First-principles data

LaRh6In5 [#65], neutral vacancy on the rhodium sublattice (V_Rh) (14-fold site), supercell of 36 atoms
functional: DFT-HSE06
DOS within ~0.4 eV of E_F: 0.297 states/eV per atom

calcium fluosilicate (CaSiF6) [#225]
functional: DFT-r2SCAN
formation enthalpy: -3.77 eV/atom
measured: CaSiF6 (tetragonal): formation enthalpy = -2824 kJ/mol (298.15 K)

Zr2AlN [P63/mmc], spin-orbit: if heavy
functional: DFT-r2SCAN
e-ph-limited resistivity at 300 K, minimised over current direction: 22.32 micro-ohm cm
resistivity anisotropy ρ_max/ρ_min: 1.33
electrical resistivity due to phonon scattering at 77 K in the Ziman approximation, using r2SCAN with any correction for spin-orbit interaction: 2.66 micro-ohm cm
temperature coefficient of the phonon-limited resistivity at 300 K (r2SCAN, with any spin-orbit correction): 0.401 % per K
Drude momentum relaxation time of electrons at 300 K in r2SCAN, with any spin-orbit coupling correction included: 12.1 fs
r²SCAN intraband plasma frequency with spin-orbit coupling correction, if any: 4.08 eV

La3Pt4Ga7 [#12]
functional: DFT-r2SCAN
average Bader volume of La: 20.6 Å³
average Bader volume of Pt: 24.7 Å³
average Bader volume of Ga: 16.4 Å³

Zr6GaSb [#200]
functional: HISS
computed energy band gap: 0.00 eV

Ta2Nb2TiC5 [#160], hafnium substituting for niobium (Hf_Nb) (site 2 of 2), site fraction 1/8
functional: MACE-MPA-0 (machine-learned potential)
substitution energy: -0.96 eV

NbCoNiRh [#47]
functional: DFT-r2SCAN
44 component of the elastic stiffness tensor in Voigt notation: 155 GPa
55 component of the elastic stiffness tensor in Voigt notation: 148 GPa
66 component of the elastic stiffness tensor in Voigt notation: 167 GPa

C4H4O4Br2 [#15]
functional: r2SCAN+rVV10
formation enthalpy: -0.66 eV/atom

LaPd2In [#194]
functional: DFT-r2SCAN
unscreened free-carrier plasma energy ħω_p: 4.76 eV
minimum principal-axis bare plasma energy ħω_p,min: 3.49 eV
first (lowest) plasmon energy: 11.32 eV
−ε′/ε″ (633 nm): 0.74
solar energy absorption of an opaque layer: 40 %
daylight transmittance of a 10 nm film: 51 %

CsHoZnTe3 [Cmcm], Mg on Ho's site
functional: r2SCAN+rVV10 with HSE06 band edges
remark: further charges may be stable
number of unpaired non-4f electrons (q = 0): 1
number of unpaired non-4f electrons (q = -1): 0.00

BaDy2Te4 [Pnma]
functional: r2SCAN+rVV10
electron effective mass for density of states calculations: 0.51 mₑ
conduction band effective density of states N_c at 300 K: 9e+18 cm⁻³
gap to the next-higher conduction band: 0.23 eV
valence-band hole effective mass: 0.51 mₑ
m_dh*: 0.81 mₑ
effective density of states for holes at T = 300 K: 1.8e+19 cm⁻³

WPt9In2 [#123], cobalt substituting for platinum (Co_Pt) (site 3 of 4), site fraction 1/18
functional: DFT-PBEsol
DOS within ~0.4 eV of E_F: 0.610 states/eV per atom
spin polarization ratio near the Fermi energy: -17.42 %
maximum site-projected spin moment: 1.434 Bohr magnetons

Cs2H2FCl3 [Fmm2], -1.2% uniaxial strain along [100]
functional: DFT-r2SCAN
lowest optical-branch frequency at the BZ center (negative for an imaginary mode): 22.42 cm⁻¹
direction-averaged optical dielectric constant: 2.306
n_∞ (orientational average): 1.518

C7H6N4Zn [#15], vacancy on the hydrogen sublattice (V_H), 8f site at (0.01, 0.24, 0.88), in equilibrium with the host's decomposition products
functional: r2SCAN+rVV10 with HSE06 band edges
formation energy at the VBM for charge state +1: 0.22 eV
formation energy at the VBM for charge state 0: 1.38 eV
formation energy at the VBM for charge state -1: 5.61 eV

Nb7Pt [#123]
functional: SG4
mean atomic volume: 17.1 Å3/atom

Ti3MoAl2(10-10) surface [#164], 15.4 Å thin film
functional: MS0
DOS within ~0.2 eV of E_F: 0.575 states/eV per atom